Simulation summary

crystal, space group, theory, conventional cell volume [Å³], number of formula units Z
Al3Cu2Ni, P4/mmm, PET-OMat-S (machine-learned potential), 76.58, 1
PtRh, P4/nmm, hybrid DFT (HSE06), 57.29, 2